DFT results

At the r²SCAN level, Ba₁₃O₄₈Ta₁₆ (P4/mmm) shows a unit cell volume of 1068 Å³ and a number of atoms in the cell of 77.

According to PBEsol, CsLaFeTaO6 (F-43m) has a volume of the conventional unit cell (40 atoms) of 520.5 Å³.

At the r²SCAN level, O₄PtSr₂ (Pbca) shows a unit-cell volume (28 atoms) of 393.4 Å³.

According to MACE-MPA-0 (machine-learned potential), Co2Cu (I4/mcm) has a unit cell volume of 144.2 Å³, a number of formula units Z of 4 and a volume per atom of 12.02 Å³.

According to PET-OMAD-S (machine-learned potential), MoP (P-6m2) has a volume of the unit cell (2 atoms) of 28.15 Å³.

At the HISS level, C₄TaTi₂V₃ (P3̄m1) (remark: doubtful: the cell isn't fully relaxed) shows a unit cell volume of 114.6 Å³ and a number of atoms in the cell of 10.

According to PBEsol, Ba₃HfO₉Zr₂ (P4/mmm) has a conventional cell volume (15 atoms) of 217.8 Å³ and a volume per atom of 14.52 Å³.

At the BLYP level, AsSbSr₃ (Pm3̄m) shows a unit cell volume (5 atoms) of 207.0 Å³ and a volume per atom of 41.40 Å³.

At the r²SCAN level, InPu (P4/mmm) shows a volume of the unit cell of 52.30 Å³ and a number of formula units Z of 1.

At the PET-MAD-S 1.6 (machine-learned potential) level, AsGaHf₄N₂ (P6̄m2) shows a cell volume V (Z = 1) of 123.0 Å³ and a volume per atom of 15.38 Å³.

According to r²SCAN, Cd2Pt2O7 (Fd-3m) has a volume of the conventional unit cell (88 atoms) of 1035 Å³.

According to r2SCAN0, tetragonal C₂Sr (I4/mmm) has a unit cell volume of 113.9 Å³, a number of atoms in the cell of 6 and a volume per atom of 18.99 Å³.